First-principles data

Task: estimate the r2SCAN result for the 119Sn Mössbauer spectrum of NiAuSn (space group Pnma, orthorhombic).
Answer: Sn IS vs. CaSnO<sub>3</sub> or SnO<sub>2</sub> 1.77 mm/s, QS(Sn) 1.61 mm/s, main component V<sub>zz</sub> of the EFG tensor at Sn -17.1 ×10²¹ V/m² and electric field gradient asymmetry η at the tin nucleus 0.92

Q: What does r2SCAN+rVV10 give for the 119Sn Mössbauer spectrum of SnTe<sub>2</sub>S<sub>6</sub> (space group C2/m, monoclinic)?
A: The Sn IS vs. CaSnO<sub>3</sub> or SnO<sub>2</sub> is 1.13 mm/s, the QS(Sn) is 0.69 mm/s, the main component V<sub>zz</sub> of the EFG tensor at Sn is -8.19 ×10²¹ V/m² and the electric field gradient asymmetry η at the tin nucleus is 0.25.

Task: estimate the r2SCAN result for the 119Sn Mössbauer spectrum of Hf<sub>2</sub>Fe<sub>3</sub>Sn (space group P6<sub>3</sub>/mmc, hexagonal).
Answer: Sn IS vs. CaSnO<sub>3</sub> or SnO<sub>2</sub> 1.41 mm/s and electric field gradient asymmetry η at the tin nucleus 0.00

Task: estimate the r2SCAN result for the 119Sn Mössbauer spectrum of CaZnSnAs<sub>2</sub> (space group Cmc2<sub>1</sub>, orthorhombic).
Answer: Sn IS vs. CaSnO<sub>3</sub> or SnO<sub>2</sub> 2.75 mm/s, QS(Sn) 1.26 mm/s, main component V<sub>zz</sub> of the EFG tensor at Sn -15.1 ×10²¹ V/m² and electric field gradient asymmetry η at the tin nucleus 0.06

Task: estimate the r2SCAN result for the 119Sn Mössbauer spectrum of TiNbVSn (space group F-43m).
Answer: Sn IS vs. CaSnO<sub>3</sub> or SnO<sub>2</sub> 1.36 mm/s and QS(Sn) 0.00 mm/s

Task: estimate the r2SCAN+rVV10 result for the 119Sn Mössbauer spectrum of C9H27Si3Sn (space group R32).
Answer: Sn IS vs. CaSnO<sub>3</sub> or SnO<sub>2</sub> 1.58 mm/s, QS(Sn) -0.75 mm/s, main component V<sub>zz</sub> of the EFG tensor at Sn 9.08 ×10²¹ V/m² and electric field gradient asymmetry η at the tin nucleus 0.00

Task: estimate the r2SCAN+rVV10 result for the 119Sn Mössbauer spectrum of Cs<sub>2</sub>SnAs (space group Pbcm, orthorhombic).
Answer: Sn IS vs. CaSnO<sub>3</sub> or SnO<sub>2</sub> 2.42 mm/s, QS(Sn) -1.00 mm/s, main component V<sub>zz</sub> of the EFG tensor at Sn 11.6 ×10²¹ V/m² and electric field gradient asymmetry η at the tin nucleus 0.45

Task: estimate the r2SCAN result for the 119Sn Mössbauer spectrum of Hf<sub>6</sub>AlSn<sub>2</sub> (space group P-62m, hexagonal).
Answer: Sn IS vs. CaSnO<sub>3</sub> or SnO<sub>2</sub> 1.63 mm/s, QS(Sn) -0.82 mm/s, main component V<sub>zz</sub> of the EFG tensor at Sn 9.87 ×10²¹ V/m² and electric field gradient asymmetry η at the tin nucleus 0.00

Task: estimate the r2SCAN+rVV10 result for the 119Sn Mössbauer spectrum of C<sub>10</sub>H<sub>22</sub>O<sub>2</sub>Sn (space group P-1, triclinic).
Answer: Sn IS vs. CaSnO<sub>3</sub> or SnO<sub>2</sub> 3.10 mm/s, QS(Sn) 2.24 mm/s, main component V<sub>zz</sub> of the EFG tensor at Sn -26.8 ×10²¹ V/m² and electric field gradient asymmetry η at the tin nucleus 0.19